Simulation summary

WAs2 [C2/m], (001)-plane biaxial strain: +1% by CHGNet 0.3.0 (machine-learned potential) → min. optical phonon freq. at Γ (imag. as negative) 67.20 1/cm
NaCuGaBO4 [I-4], at the lattice parameters of CuAgGaBO4 by MACE-MPA-0 (machine-learned potential) → min. optical phonon freq. at Γ (imag. as negative) 50.91 1/cm